Computed values

DFT (r2SCAN) run on Sr3Ga2S6 (C2/c, #15) finished: elastic constant (C44) = 19.7 GPa, elastic constant (C55) = 26.3 GPa, elastic constant (C66) = 15.2 GPa, elastic constant (C15) = -0.3 GPa, elastic constant (C25) = -2.3 GPa, elastic constant (C35) = -2.7 GPa